Computed values

When Ca2Ni2Si (space group Immm) is calculated with r2SCAN meta-GGA, the energy above hull is 21 meV/atom, the cohesive energy is 4.05 eV/atom, the states at Fermi level is 0.53 per eV per atom, the unenhanced Sommerfeld coefficient is 6.20 mJ/(mol K²) and the density is 4.02 g/cm³.

We ran r2SCAN meta-GGA on Mg2GeS4 (space group I-42m) and found that its isochoric heat capacity (50 K) is 37.1 J/(mol K), its isochoric heat capacity (100 K) is 80.5 J/(mol K), its isochoric heat capacity (200 K) is 133.0 J/(mol K), its isochoric heat capacity (298 K) is 152.6 J/(mol K), its isochoric heat capacity (600 K) is 168.7 J/(mol K) and its isochoric heat capacity (1000 K) is 172.2 J/(mol K).

When half-Heusler MgNiBi (space group F-43m) is calculated with r2SCAN meta-GGA, the vibrational entropy (50 K) is 12.6 J/(mol K), the vibrational entropy (100 K) is 39.0 J/(mol K), the vibrational entropy (200 K) is 80.4 J/(mol K), the vibrational entropy (298 K) is 108.0 J/(mol K), the vibrational entropy (600 K) is 159.0 J/(mol K) and the vibrational entropy (1000 K) is 196.8 J/(mol K).

When YIrCuSi2 (space group I-4m2) is calculated with r2SCAN meta-GGA, the energy above hull is 74 meV/atom, the cohesive energy is 5.73 eV/atom, the states at Fermi level is 0.53 per eV per atom, the unenhanced Sommerfeld coefficient is 6.30 mJ/(mol K²), the density is 8.28 g/cm³ and the formation energy with spin-orbit coupling is -0.826 eV/atom.